Calculated properties

At the HSE06 hybrid DFT level, interstitial Al in Lu3AlO6 in Cmc21 shows a (+3/+1) level relative to the valence band maximum of 4.15 eV, a (+3/+1) level's depth below the conduction band minimum of 1.64 eV, a (+1/0) level relative to the valence band maximum of 5.26 eV and a (+1/0) level's depth below the conduction band minimum of 0.53 eV.

At the HSE06 hybrid DFT level, interstitial Ti in hexagonal BaTiO3 in P63/mmc (remark: The perfect crystal gains by a distortion that a defect or a carrier set off in another calculation, so it is probably unstable at 0 K, and these numbers are for the undistorted form) shows a (+4/+3) level relative to the valence band maximum of 2.25 eV and a (+4/+3) level's depth below the conduction band minimum of 1.06 eV.